Crystal	Space group	Method	Result
NH4FeBP2O8(OH)	P2_1/c, #14	r²SCAN+U	elastic constant (C46) 19.4 GPa
Ti3Zn2Al2	Cmmm, #65	r2SCAN meta-GGA	elastic constant (C44) 54.9 GPa; elastic constant (C55) 101 GPa; elastic constant (C66) 107 GPa
CaZrPd2	P4/mmm, #123	r2SCAN meta-GGA	elastic constant (C11) 139 GPa; elastic constant (C12) 73.0 GPa; elastic constant (C13) 50.0 GPa; elastic constant (C33) 129 GPa; elastic constant (C44) 25.2 GPa; elastic constant (C66) 40.9 GPa
C18H20CoN4O6	P-1	r²SCAN+rVV10	elastic constant (C44) 9.7 GPa; elastic constant (C55) 4.5 GPa; elastic constant (C66) 11.1 GPa; elastic constant (C14) -1.3 GPa; elastic constant (C15) -1.9 GPa; elastic constant (C16) 2.9 GPa
AgIrF5	C2/c, #15	r2SCAN meta-GGA	elastic constant (C11) 57.7 GPa; elastic constant (C12) 13.2 GPa; elastic constant (C13) 38.2 GPa; elastic constant (C22) 34.9 GPa; elastic constant (C23) 22.9 GPa; elastic constant (C33) 71.6 GPa
SnRuSe	P2_1/c, #14	r2SCAN meta-GGA	elastic constant (C11) 184 GPa; elastic constant (C12) 88.8 GPa; elastic constant (C13) 64.4 GPa; elastic constant (C22) 205 GPa; elastic constant (C23) 77.4 GPa; elastic constant (C33) 164 GPa
green phase BaSm2CuO5	-	r2SCAN meta-GGA	elastic constant (C11) 228 GPa; elastic constant (C12) 82.3 GPa; elastic constant (C13) 85.5 GPa; elastic constant (C22) 269 GPa; elastic constant (C23) 70.5 GPa; elastic constant (C33) 175 GPa
LiGaSi	F-43m	r2SCAN meta-GGA	elastic constant (C11) 126 GPa; elastic constant (C12) 36.5 GPa; elastic constant (C44) 64.5 GPa
PdSnSe3	C2/m, #12	r²SCAN+rVV10	elastic constant (C44) 17.0 GPa; elastic constant (C55) 5.9 GPa; elastic constant (C66) 6.8 GPa; elastic constant (C15) -0.1 GPa; elastic constant (C25) 0.1 GPa; elastic constant (C35) 2.1 GPa
C14H8Cl2	P-1	r²SCAN+rVV10	elastic constant (C11) 17.3 GPa; elastic constant (C12) 7.4 GPa; elastic constant (C13) 8.8 GPa; elastic constant (C22) 26.8 GPa; elastic constant (C23) 6.8 GPa; elastic constant (C33) 29.2 GPa
Sc3Ga2Ge3	I4cm, #108	r2SCAN meta-GGA	elastic constant (C11) 157 GPa; elastic constant (C12) 54.9 GPa; elastic constant (C13) 44.7 GPa; elastic constant (C33) 166 GPa; elastic constant (C44) 35.1 GPa; elastic constant (C66) 30.3 GPa
LaRhGe3	I4mm, #107	r2SCAN meta-GGA	elastic constant (C11) 182 GPa; elastic constant (C12) 62.8 GPa; elastic constant (C13) 72.2 GPa; elastic constant (C33) 172 GPa; elastic constant (C44) 48.7 GPa; elastic constant (C66) 49.9 GPa
Sc4Mg5In	C2/m, #12	r2SCAN meta-GGA	elastic constant (C46) -15.6 GPa
SrH4P2O6	P-1, #2	r²SCAN+rVV10	elastic constant (C44) 16.0 GPa; elastic constant (C55) 22.7 GPa; elastic constant (C66) 31.4 GPa; elastic constant (C14) 0.4 GPa; elastic constant (C15) 0.2 GPa; elastic constant (C16) -1.3 GPa
Y3ZnS2	Immm, #71	r2SCAN meta-GGA	elastic constant (C11) 144 GPa; elastic constant (C12) 23.0 GPa; elastic constant (C13) 76.0 GPa; elastic constant (C22) 187 GPa; elastic constant (C23) 25.6 GPa; elastic constant (C33) 138 GPa
ZrSe2	P2_1/m, #11	r2SCAN meta-GGA	elastic constant (C46) 11.7 GPa
Re7B3	P6_3mc, #186	r2SCAN meta-GGA	elastic constant (C11) 620 GPa; elastic constant (C12) 284 GPa; elastic constant (C13) 277 GPa; elastic constant (C33) 588 GPa; elastic constant (C44) 139 GPa
TiNbSbO6	P-1, #2	r2SCAN meta-GGA	elastic constant (C24) 31.9 GPa; elastic constant (C25) -1.3 GPa; elastic constant (C26) -1.9 GPa; elastic constant (C34) 33.1 GPa; elastic constant (C35) 0.2 GPa; elastic constant (C36) -1.0 GPa
Rb5SiAs3	Pnma, #62	r²SCAN+rVV10	elastic constant (C44) 10.1 GPa; elastic constant (C55) 7.7 GPa; elastic constant (C66) 11.0 GPa
Y2Te4O11	C2/c, #15	r2SCAN meta-GGA	elastic constant (C44) 41.2 GPa; elastic constant (C55) 50.4 GPa; elastic constant (C66) 51.3 GPa; elastic constant (C15) -18.3 GPa; elastic constant (C25) -10.5 GPa; elastic constant (C35) -23.7 GPa
Hf2IrGe	P2_1/m, #11	r2SCAN meta-GGA	elastic constant (C46) -2.2 GPa
TaCoB2	Pnma, #62	r2SCAN meta-GGA	elastic constant (C11) 574 GPa; elastic constant (C12) 233 GPa; elastic constant (C13) 133 GPa; elastic constant (C22) 504 GPa; elastic constant (C23) 204 GPa; elastic constant (C33) 611 GPa
La6RuIrPt2	R3, #146	r2SCAN meta-GGA	elastic constant (C11) 70.1 GPa; elastic constant (C12) 40.2 GPa; elastic constant (C13) 35.8 GPa; elastic constant (C33) 62.5 GPa; elastic constant (C44) 21.2 GPa; elastic constant (C14) -0.6 GPa
Sc2Mn3Fe	Cmcm	r2SCAN meta-GGA	elastic constant (C44) 56.3 GPa; elastic constant (C55) 56.5 GPa; elastic constant (C66) 61.1 GPa
TiIrSe4	C2/m, #12	r²SCAN+rVV10	elastic constant (C11) 40.9 GPa; elastic constant (C12) 27.6 GPa; elastic constant (C13) 26.2 GPa; elastic constant (C22) 134 GPa; elastic constant (C23) 17.9 GPa; elastic constant (C33) 113 GPa
CsCuS4	P212121	r²SCAN+rVV10 and r²SCAN	elastic constant (C44) 5.7 GPa; elastic constant (C55) 11.2 GPa; elastic constant (C66) 11.8 GPa
LiBa2ReN4	P2_1/m, #11	r2SCAN meta-GGA	elastic constant (C11) 113 GPa; elastic constant (C12) 38.8 GPa; elastic constant (C13) 52.7 GPa; elastic constant (C22) 157 GPa; elastic constant (C23) 33.7 GPa; elastic constant (C33) 96.4 GPa
AgMg(CO3)2	P-1, #2	r2SCAN meta-GGA	elastic constant (C45) -2.1 GPa; elastic constant (C46) -4.2 GPa; elastic constant (C56) -19.0 GPa
Ti3PdN	I4/mcm	r2SCAN meta-GGA	elastic constant (C11) 302 GPa; elastic constant (C12) 131 GPa; elastic constant (C13) 136 GPa; elastic constant (C33) 354 GPa; elastic constant (C44) 83.9 GPa; elastic constant (C66) 129 GPa
RbCdAuS2	Pcca, #54	r²SCAN+rVV10	elastic constant (C44) 8.4 GPa; elastic constant (C55) 8.9 GPa; elastic constant (C66) 18.0 GPa
C13H9ClO2	P-1, #2	r²SCAN+rVV10	elastic constant (C44) 3.0 GPa; elastic constant (C55) 7.2 GPa; elastic constant (C66) 3.9 GPa; elastic constant (C14) -0.7 GPa; elastic constant (C15) 0.7 GPa; elastic constant (C16) -1.4 GPa
Zr2Ti2Zn	C2/c, #15	r2SCAN meta-GGA	elastic constant (C44) 16.7 GPa; elastic constant (C55) 46.5 GPa; elastic constant (C66) 54.8 GPa; elastic constant (C15) 6.4 GPa; elastic constant (C25) -1.1 GPa; elastic constant (C35) -9.1 GPa